rhombohedral B6 Na1 Ni12 (R$\bar{3}$m)
functional: GGA-PBE
mean atomic volume: 10.2 Å³/atom